tetragonal LiHfPd6 (P4/mmm, #123) was studied in r²SCAN, where its hull distance equals 14 meV/atom, its cohesive energy (E_coh) equals 4.64 eV atom⁻¹, its total DOS at the Fermi energy equals 0.83 per eV per atom, its unrenormalised electronic heat capacity coefficient equals 15.76 mJ/(mol K²), its ρ_calc equals 11.26 g/cm³ and its formation energy E_f calculated with spin–orbit coupling (SOC) equals -0.575 eV atom⁻¹.
tetragonal La2Zn7In (P-4m2, #115) was studied in r²SCAN, where its hull distance equals 7 meV/atom, its cohesive energy (E_coh) equals 2.46 eV atom⁻¹, its total DOS at the Fermi energy equals 0.56 per eV per atom, its unrenormalised electronic heat capacity coefficient equals 13.2 mJ/(mol K²) and its ρ_calc equals 7.00 g/cm³.
rhombohedral Sc2RuZn3 (R-3m, #166) was studied in r²SCAN, where its hull distance equals 6 meV/atom, its cohesive energy (E_coh) equals 3.59 eV atom⁻¹, its total DOS at the Fermi energy equals 0.56 per eV per atom, its unrenormalised electronic heat capacity coefficient equals 7.98 mJ/(mol K²) and its ρ_calc equals 6.63 g/cm³.
Within r²SCAN, ScPt6Cu5 (P2/m) is found to have a hull distance of 58 meV/atom, a cohesive energy (E_coh) of 5.23 eV atom⁻¹, a total DOS at the Fermi energy of 0.38 per eV per atom, an unrenormalised electronic heat capacity coefficient of 10.7 mJ/(mol K²), a ρ_calc of 15.11 g/cm³ and a formation energy E_f calculated with spin–orbit coupling (SOC) of -0.406 eV atom⁻¹.
Within r²SCAN, tetragonal LaCoGa5 (P4/mmm, #123) is found to have a hull distance of 88 meV/atom, a cohesive energy (E_coh) of 3.65 eV atom⁻¹, a total DOS at the Fermi energy of 0.32 per eV per atom, an unrenormalised electronic heat capacity coefficient of 5.32 mJ/(mol K²) and a ρ_calc of 7.01 g/cm³.
Within r2SCAN+rVV10, tetragonal BaNiSi (P4/nmm, #129) is found to have a hull distance of 22 meV/atom, a cohesive energy (E_coh) of 4.50 eV atom⁻¹, a total DOS at the Fermi energy of 0.52 per eV per atom, an unrenormalised electronic heat capacity coefficient of 3.69 mJ/(mol K²) and a ρ_calc of 4.68 g/cm³.
Within r²SCAN, trigonal Na3Li4Sn2 (P-3m1, #164) is found to have a hull distance of 18 meV/atom, a cohesive energy (E_coh) of 2.10 eV atom⁻¹, a total DOS at the Fermi energy of 0.27 per eV per atom, an unrenormalised electronic heat capacity coefficient of 5.76 mJ/(mol K²), a ρ_calc of 2.81 g/cm³ and a formation energy E_f calculated with spin–orbit coupling (SOC) of -0.315 eV atom⁻¹.
Within r²SCAN, cubic ScRu2Si (Fm-3m, #225) is found to have a hull distance of 47 meV/atom, a cohesive energy (E_coh) of 6.03 eV atom⁻¹, a total DOS at the Fermi energy of 0.85 per eV per atom, an unrenormalised electronic heat capacity coefficient of 8.04 mJ/(mol K²) and a ρ_calc of 8.13 g/cm³.
tetragonal V2Co2Zn (P4/mbm, #127) was studied in r²SCAN, where its hull distance equals 128 meV/atom, its cohesive energy (E_coh) equals 4.08 eV atom⁻¹, its total DOS at the Fermi energy equals 0.50 per eV per atom, its unrenormalised electronic heat capacity coefficient equals 5.85 mJ/(mol K²) and its ρ_calc equals 7.73 g/cm³.
Within r²SCAN, rhombohedral Mg2In2Ga15 (R-3m, #166) is found to have a hull distance of 118 meV/atom, a cohesive energy (E_coh) of 2.61 eV atom⁻¹, a total DOS at the Fermi energy of 0.39 per eV per atom, an unrenormalised electronic heat capacity coefficient of 17.7 mJ/(mol K²) and a ρ_calc of 5.83 g/cm³.
monoclinic Sr6Au2NS (P2_1/c, #14) was studied in r2SCAN+rVV10, where its hull distance equals 95 meV/atom, its cohesive energy (E_coh) equals 3.67 eV atom⁻¹, its total DOS at the Fermi energy equals 0.63 per eV per atom, its unrenormalised electronic heat capacity coefficient equals 14.8 mJ/(mol K²), its ρ_calc equals 5.35 g/cm³ and its formation energy E_f calculated with spin–orbit coupling (SOC) equals -0.954 eV atom⁻¹.
Within r²SCAN, tetragonal VFe4 (I4/m, #87) is found to have a hull distance of 9 meV/atom, a cohesive energy (E_coh) of 4.76 eV atom⁻¹, a total DOS at the Fermi energy of 0.43 per eV per atom, an unrenormalised electronic heat capacity coefficient of 5.05 mJ/(mol K²) and a ρ_calc of 7.62 g/cm³.
Within r²SCAN, monoclinic Ag2Cl2F (Cc, #9) is found to have a hull distance of 36 meV/atom, a cohesive energy (E_coh) of 2.64 eV atom⁻¹, a total DOS at the Fermi energy of 0.53 per eV per atom, an unrenormalised electronic heat capacity coefficient of 6.30 mJ/(mol K²) and a ρ_calc of 5.04 g/cm³.
Y2CoGa8 (P4/mmm) was studied in r²SCAN, where its hull distance equals 21 meV/atom, its cohesive energy (E_coh) equals 3.72 eV atom⁻¹, its total DOS at the Fermi energy equals 0.33 per eV per atom, its unrenormalised electronic heat capacity coefficient equals 8.5 mJ/(mol K²) and its ρ_calc equals 6.77 g/cm³.
Within r²SCAN, orthorhombic Ba3Au4Ge4 (Immm, #71) is found to have a hull distance of 21 meV/atom, a cohesive energy (E_coh) of 3.85 eV atom⁻¹, a total DOS at the Fermi energy of 0.50 per eV per atom, an unrenormalised electronic heat capacity coefficient of 13.0 mJ/(mol K²), a ρ_calc of 8.78 g/cm³ and a formation energy E_f calculated with spin–orbit coupling (SOC) of -0.651 eV atom⁻¹.
monoclinic Sc3BiPO (P2_1/m, #11) was studied in r²SCAN, where its hull distance equals 95 meV/atom, its cohesive energy (E_coh) equals 5.29 eV atom⁻¹, its total DOS at the Fermi energy equals 0.47 per eV per atom, its unrenormalised electronic heat capacity coefficient equals 6.60 mJ/(mol K²), its ρ_calc equals 5.08 g/cm³ and its formation energy E_f calculated with spin–orbit coupling (SOC) equals -1.845 eV atom⁻¹.